[DFT-r2SCAN] Rb2KInF6 in C2/c: unit cell volume = 838.8 Å³, number of atoms in the cell = 40, volume per atom = 20.97 Å³
[DFT-r2SCAN] Be2GaPN4 in Pc: unit cell volume (Z = 2) = 138.1 Å³